EuMo2Ge2N (P4/mmm, No. 123)
functional: DFT-r2SCAN
imaginary part of the interband dielectric function at 3 eV: 16
imaginary part of the interband dielectric function at 5 eV: 8.0